crystal & space group & method & result \\
\hline
MoIrGe & Imma & BEEF-vdW & conventional cell volume (12 atoms) 183.0 Å³ \\
ordered Hf₀.₅Zr₀.₅SeTe & P3̄m1 & optB88-vdW & conventional cell volume (6 atoms) 168.7 Å³ \\